tetragonal SnZn$_{2}$Zr (space group P4/mmm) by DFT (r2SCAN) => net magnetization 0.00 μB/atom
trigonal RhLiKF$_{6}$ (space group P312) by DFT-PBEsol => calculated energy band gap 0.00 eV
trigonal TiCaTeO$_{6}$ (space group P312), antisite titanium on the tellurium sublattice by r²SCAN with HSE06 band edges (remark: further charges may be stable) => unpaired electron number in the q = 0 state 0.00, unpaired electron number in the q = -1 state 1, unpaired electron number in the q = -2 state 0.00
tetragonal AlPt$_{2}$CdBa (space group I$\bar{4}$m2) by hybrid DFT (HSE06) => frequency of the lowest Γ-point optical mode (negative values denote imaginary frequencies) 62.17 1/cm